At the r2SCAN level, Zr-Y metallic glass (33 at.% Y, balance Zr) (remark: a learned potential made the glass; some cells are partly ordered) shows a Kubo-Greenwood resistivity at 300 K of 189 μΩ cm.
According to r2SCAN, amorphous Zr67W33 (remark: a learned potential made the glass; some cells are partly ordered) has a Kubo-Greenwood resistivity at 300 K of 142 μΩ cm.